Calculated properties

DFT-r2SCAN predicts that LaP$_{3}$O$_{9}$ (C222$_{1}$) has an electron density of states mass of 16 m_e, an effective density of conduction states at 300 K of 1.6e+21 per cm³, a distance to the next conduction band of 0.01 eV, a hole mass of 3.6 m_e, a hole density of states mass of 8.7 m_e and an effective density of valence states at 300 K of 6.5e+20 per cm³.

r2SCAN+U gives Ba$_{2}$NbVO$_{6}$ (I4/mmm) an electron density of states mass of 1.6 m_e, an effective density of conduction states at 300 K of 5.2e+19 per cm³, a distance to the next conduction band of its spin of 0.67 eV, a hole mass of 6.1 m_e, a hole density of states mass of 11 m_e and an effective density of valence states at 300 K of 9e+20 per cm³.

DFT-r2SCAN gives K$_{2}$CuF$_{8}$ (C2/m) an electron density of states mass of 5.3 m_e, an effective density of conduction states at 300 K of 3.1e+20 per cm³, a distance to the next conduction band of its spin of 2.00 eV, a distance to the conduction bottom of the other spin of 0.53 eV, a hole mass of 38 m_e and a hole density of states mass of 19 m_e.

DFT-r2SCAN predicts that ordered LiZrIrSn$_{0.5}$Ge$_{0.5}$ (P$\bar{4}$m2) has an electron density of states mass of 3.7 m_e, an effective density of conduction states at 300 K of 1.8e+20 per cm³, a distance to the next conduction band of 0.00 eV, a hole mass of 0.79 m_e, a hole density of states mass of 1.6 m_e and an effective density of valence states at 300 K of 5e+19 per cm³.

r2SCAN+rVV10 predicts that Tl$_{2}$NbBr$_{4}$F$_{2}$ (I4/mmm) has an electron density of states mass of 7.5 m_e, an effective density of conduction states at 300 K of 5.1e+20 per cm³, a distance to the next conduction band of its spin of 0.00 eV, a hole mass of 1.9 m_e, a hole density of states mass of 2.0 m_e and an effective density of valence states at 300 K of 7e+19 per cm³.

r2SCAN+rVV10 predicts that Cu2CdGeTe3S (Cm) has an electron density of states mass of 0.23 m_e, an effective density of conduction states at 300 K of 2.8e+18 per cm³, a distance to the next conduction band of 1.36 eV, a hole mass of 0.37 m_e, a hole density of states mass of 0.65 m_e and an effective density of valence states at 300 K of 1.3e+19 per cm³.

DFT-r2SCAN gives Na$_{2}$PdH$_{6}$ (Fm$\bar{3}$m) an electron density of states mass of 0.92 m_e, an effective density of conduction states at 300 K of 2.2e+19 per cm³, a distance to the next conduction band of 3.60 eV, a hole mass of 1.1 m_e, a hole density of states mass of 8.7 m_e and an effective density of valence states at 300 K of 6.5e+20 per cm³.

r2SCAN+U gives LaMgFe$_{2}$O$_{6}$ (P1) an electron density of states mass of 1.6 m_e, an effective density of conduction states at 300 K of 5.1e+19 per cm³, a distance to the next conduction band of its spin of 0.10 eV, a distance to the conduction bottom of the other spin of 0.87 eV, a hole mass of 0.75 m_e and a hole density of states mass of 1.3 m_e.

r2SCAN+rVV10 predicts that C$_{6}$H$_{6}$N$_{2}$O$_{2}$S (P2$_{1}$/c) has an electron density of states mass of 14 m_e, an effective density of conduction states at 300 K of 1.4e+21 per cm³, a distance to the next conduction band of 0.00 eV, a hole mass of 3.6 m_e, a hole density of states mass of 6.4 m_e and an effective density of valence states at 300 K of 4e+20 per cm³.

r2SCAN+rVV10 predicts that CsGaUS4 (P21/m) has an electron density of states mass of 7.0 m_e, an effective density of conduction states at 300 K of 4.6e+20 per cm³, a distance to the next conduction band of its spin of 0.00 eV, a hole mass of 19 m_e, a hole density of states mass of 14 m_e and an effective density of valence states at 300 K of 1.4e+21 per cm³.

r2SCAN+rVV10 predicts that RbTlSe$_{3}$ (Cmc2$_{1}$) has an electron density of states mass of 1.2 m_e, an effective density of conduction states at 300 K of 3.5e+19 per cm³, a distance to the next conduction band of 0.66 eV, a hole mass of 1.6 m_e, a hole density of states mass of 2.3 m_e and an effective density of valence states at 300 K of 8.6e+19 per cm³.

r2SCAN+U+rVV10 gives KFeCl$_{3}$ (C2/m) an electron density of states mass of 24 m_e, an effective density of conduction states at 300 K of 3e+21 per cm³, a distance to the next conduction band of its spin of 0.06 eV, a hole density of states mass of 22 m_e, an effective density of valence states at 300 K of 2.6e+21 per cm³ and a distance to the next valence band of its spin of 0.18 eV.

r2SCAN+rVV10 gives cotunnite (PbCl$_{2}$) an electron density of states mass of 3.0 m_e, an effective density of conduction states at 300 K of 1.3e+20 per cm³, a distance to the next conduction band of 0.00 eV, a hole mass of 2.4 m_e, a hole density of states mass of 5.8 m_e and an effective density of valence states at 300 K of 3.5e+20 per cm³.

r2SCAN+U gives SrCo$_{2}$(PO$_{4}$)$_{2}$ (P$\bar{1}$) an electron density of states mass of 27 m_e, an effective density of conduction states at 300 K of 3.6e+21 per cm³, a distance to the next conduction band of its spin of 0.00 eV, a hole density of states mass of 17 m_e, an effective density of valence states at 300 K of 1.7e+21 per cm³ and a distance to the next valence band of its spin of 0.01 eV.

r2SCAN+rVV10 predicts that CsPbTbCl$_{6}$ (P312) has an electron density of states mass of 3.8 m_e, an effective density of conduction states at 300 K of 1.8e+20 per cm³, a distance to the next conduction band of 0.06 eV, a hole mass of 7.7 m_e, a hole density of states mass of 8.0 m_e and an effective density of valence states at 300 K of 5.6e+20 per cm³.

r2SCAN+U gives Fe$_{4}$OF$_{7}$ (Cmc2$_{1}$) an electron density of states mass of 24 m_e, an effective density of conduction states at 300 K of 3e+21 per cm³, a distance to the next conduction band of its spin of 0.00 eV, a distance to the conduction bottom of the other spin of 1.76 eV, a hole density of states mass of 26 m_e and an effective density of valence states at 300 K of 3.3e+21 per cm³.

r2SCAN+rVV10 gives C$_{26}$H$_{37}$ClO$_{6}$SSi (P1) an electron density of states mass of 12 m_e, an effective density of conduction states at 300 K of 1.1e+21 per cm³, a distance to the next conduction band of 0.60 eV, a hole mass of 20 m_e, a hole density of states mass of 12 m_e and an effective density of valence states at 300 K of 1e+21 per cm³.

DFT-r2SCAN gives EuFeOSe (Cmc2$_{1}$) an electron density of states mass of 2.5 m_e, an effective density of conduction states at 300 K of 9.7e+19 per cm³, a distance to the next conduction band of its spin of 0.00 eV, a hole mass of 36 m_e, a hole density of states mass of 27 m_e and an effective density of valence states at 300 K of 3.6e+21 per cm³.

DFT-r2SCAN predicts that ErNd3Rb4O8 (R-3m, no. 166) has an electron density of states mass of 1.0 m_e, an effective density of conduction states at 300 K of 2.6e+19 per cm³ and a distance to the next conduction band of 0.00 eV.

r2SCAN+U predicts that Mn2CrV3(PO4)6 (P1) has an electron density of states mass of 20 m_e, an effective density of conduction states at 300 K of 2.2e+21 per cm³, a distance to the next conduction band of its spin of 0.02 eV, a hole density of states mass of 14 m_e, an effective density of valence states at 300 K of 1.3e+21 per cm³ and a distance to the next valence band of its spin of 0.22 eV.

DFT-r2SCAN predicts that SrCa$_{2}$RhO$_{6}$ (P2$_{1}$/c) has an electron density of states mass of 6.9 m_e, an effective density of conduction states at 300 K of 4.5e+20 per cm³, a distance to the next conduction band of its spin of 0.00 eV, a hole mass of 17 m_e, a hole density of states mass of 16 m_e and an effective density of valence states at 300 K of 1.7e+21 per cm³.

r2SCAN+rVV10 gives Ra$_{2}$BiI (R$\bar{3}$m) an electron density of states mass of 1.0 m_e, an effective density of conduction states at 300 K of 2.5e+19 per cm³, a distance to the next conduction band of 1.30 eV, a hole mass of 2.4 m_e, a hole density of states mass of 11 m_e and an effective density of valence states at 300 K of 8.5e+20 per cm³.

DFT-r2SCAN gives Tb$_{2}$Se$_{3}$ (Pnma) an electron density of states mass of 0.43 m_e, an effective density of conduction states at 300 K of 7.1e+18 per cm³, a distance to the next conduction band of 0.78 eV, a hole mass of 0.64 m_e, a hole density of states mass of 0.73 m_e and an effective density of valence states at 300 K of 1.6e+19 per cm³.

r2SCAN+U gives Li4Mn(BO3)2 (Pnnm) an electron density of states mass of 0.63 m_e, an effective density of conduction states at 300 K of 1.3e+19 per cm³, a distance to the next conduction band of its spin of 0.49 eV, a hole mass of 3.1 m_e, a hole density of states mass of 7.7 m_e and an effective density of valence states at 300 K of 5.4e+20 per cm³.

r2SCAN+rVV10 gives SrBiBS4 (C2/m) an electron density of states mass of 3.2 m_e, an effective density of conduction states at 300 K of 1.4e+20 per cm³, a distance to the next conduction band of 0.05 eV, a hole mass of 0.74 m_e, a hole density of states mass of 1.0 m_e and an effective density of valence states at 300 K of 2.7e+19 per cm³.

DFT-r2SCAN gives ordered Ba$_{0.5}$Sr$_{0.5}$F$_{2}$ (R$\bar{3}$m) an electron density of states mass of 0.52 m_e, an effective density of conduction states at 300 K of 9.3e+18 per cm³, a distance to the next conduction band of 2.09 eV, a hole mass of 18 m_e, a hole density of states mass of 34 m_e and an effective density of valence states at 300 K of 5e+21 per cm³.

r2SCAN+U gives NiCrO3 (P-1) an electron density of states mass of 6.8 m_e, an effective density of conduction states at 300 K of 4.4e+20 per cm³, a distance to the next conduction band of its spin of 0.02 eV, a hole mass of 2.0 m_e, a hole density of states mass of 3.3 m_e and an effective density of valence states at 300 K of 1.5e+20 per cm³.

DFT-r2SCAN predicts that CaNpZrO$_{6}$ (P$\bar{3}$1c) has an electron density of states mass of 20 m_e, an effective density of conduction states at 300 K of 2.2e+21 per cm³, a distance to the next conduction band of its spin of 0.00 eV, a distance to the conduction bottom of the other spin of 0.06 eV, a hole density of states mass of 29 m_e and an effective density of valence states at 300 K of 3.9e+21 per cm³.

r2SCAN+rVV10 gives LiPF (P$\bar{3}$m1) an electron density of states mass of 4.6 m_e, an effective density of conduction states at 300 K of 2.5e+20 per cm³, a distance to the next conduction band of 1.46 eV, a hole mass of 2.9 m_e, a hole density of states mass of 15 m_e and an effective density of valence states at 300 K of 1.4e+21 per cm³.

r2SCAN+rVV10 gives C$_{11}$H$_{12}$N$_{2}$O$_{4}$S (P$\bar{1}$) an electron density of states mass of 2.9 m_e, an effective density of conduction states at 300 K of 1.2e+20 per cm³, a distance to the next conduction band of 0.45 eV, a hole mass of 9.2 m_e, a hole density of states mass of 7.1 m_e and an effective density of valence states at 300 K of 4.7e+20 per cm³.

DFT-r2SCAN predicts that CsKTcF$_{6}$ (P$\bar{3}$1c) has an electron density of states mass of 28 m_e, an effective density of conduction states at 300 K of 3.6e+21 per cm³, a distance to the next conduction band of its spin of 0.00 eV, a distance to the conduction bottom of the other spin of 1.38 eV, a hole density of states mass of 32 m_e and an effective density of valence states at 300 K of 4.5e+21 per cm³.

r2SCAN+U gives ZnMnO$_{3}$ (Pnma) an electron density of states mass of 4.3 m_e, an effective density of conduction states at 300 K of 2.3e+20 per cm³, a distance to the next conduction band of its spin of 0.00 eV, a distance to the conduction bottom of the other spin of 0.78 eV, a hole mass of 2.5 m_e and a hole density of states mass of 3.4 m_e.